Calculated properties

crystal; space group; functional; remark; result
KAcFeH6; #156; r2SCAN meta-GGA; -; "unit-cell volume 102.2 Å³; number of formula units Z 1"
orthorhombic-I HfO2; Pbca; SevenNet-l3i5 (machine-learned potential); -; unit-cell volume (24 atoms) 280.6 Å³
V4O9; #62; MACE-MPA-0 (machine-learned potential); -; "unit-cell volume (52 atoms) 639.4 Å³; volume per atom 12.30 Å³"
Na3BiO4; #15; DFT (PBE); -; unit-cell volume (32 atoms) 433.9 Å³
Zn2Si2AsP3; C2; r2SCAN+rVV10; -; "unit-cell volume 309.3 Å³; number of formula units Z 2"
iron(III) oxide-hydroxide (FeO(OH)); #31; r2SCAN+U; -; "unit-cell volume 132.3 Å³; number of atoms in the cell 16"
Cs2Tb2HfTe6; #12; r2SCAN+rVV10; -; "unit-cell volume 878.9 Å³; number of atoms in the cell 22"
Cu2As; #225; r2SCAN+rVV10; -; "unit-cell volume 179.2 Å³; number of formula units Z 4"
Sr2CrVO6; #225; r2SCAN+rVV10; -; "unit-cell volume 446.4 Å³; number of formula units Z 4; volume per atom 11.16 Å³"
In7PSb6; #119; DFT-LDA; -; "unit-cell volume (Z = 2) 904.6 Å³; volume per atom 32.31 Å³"
InGa4Sb5; #160; PET-OMat-S (machine-learned potential); -; unit-cell volume (hexagonal axes, 30 atoms) 939.5 Å³
Mg2PtSi; #225; r2SCAN meta-GGA; -; unit-cell volume (16 atoms) 260.0 Å³
Ti3NbMoGa3; #99; SevenNet-l3i5 (machine-learned potential); doubtful: it relaxed to a cell whose proportions differ from the given one's by over 8%; "unit-cell volume 130.2 Å³; number of atoms in the cell 8"
Mg2HgZnTe4; #160; MACE-MPA-0 (machine-learned potential); -; "unit-cell volume (hexagonal axes) 814.5 Å³; number of formula units Z 3"
SrZnGe2; Cmcm; r2SCAN meta-GGA; -; "unit-cell volume 353.4 Å³; number of formula units Z 4"
La4IrSi; #11; r2SCAN meta-GGA; -; "unit-cell volume (Z = 2) 365.4 Å³; volume per atom 30.45 Å³"